Computed values

According to r2SCAN+rVV10, W2Re4B3 (Ima2) has a conventional cell volume (36 atoms) of 420.1 Å³ and a volume per atom of 11.67 Å³.
At the PBEsol level, TlCu7 (Fm-3m) shows a cell volume V of 409.6 Å³, a number of formula units Z of 4 and a volume per atom of 12.80 Å³.
According to r2SCAN+rVV10, BaO (P63mc) has a unit-cell volume (Z = 4) of 191.2 Å³.
According to SevenNet-l3i5 (machine-learned potential), MnCsSb (P4/nmm) has a cell volume V (6 atoms) of 227.0 Å³ and a volume per atom of 37.83 Å³.